Simulation summary

KSrPd₂H₄ [P4/mmm] was studied in r2SCAN meta-GGA, where its magnetic moment equals 0.00 Bohr magnetons per atom.

Within r2SCAN+U+rVV10, TiVO₃ [R3c] is found to have a magnetic moment of 0.00 Bohr magnetons per atom.